| Crystal | Space group | System | Method | Theoretical band gap [eV] |
|---|---|---|---|---|
| Ca4GeTe5 | R-3m | - | DFT-HSE06 | 2.14 |
| orthorhombic LaHg3Si | Fmm2 | - | DFT-HSE06 | 0.00 |
| orthorhombic Sr2BN2Cl | Pnma | - | DFT-HSE06 | 3.89 |
| Zn5TeSe4 | R3m | - | DFT-HSE06 | 1.45 |
| tetragonal Pt5Ni4Co | P4/mmm | shear strain of +1.8% between the [110] and [001] directions | PBEsol+DMFT | 0.00 |
| beta-Zn2V2O7 | C2/m | (001) biaxial strain, ε = -1.5% | DFT-HSE06 | 3.85 |
| epsilon-TeI4 | - | structure relaxed with r2SCAN+rVV10 | HSE06 with spin-orbit coupling | 1.93 |
| triclinic GdBeBO4 | P1 | - | DFT-HSE06 | 6.96 |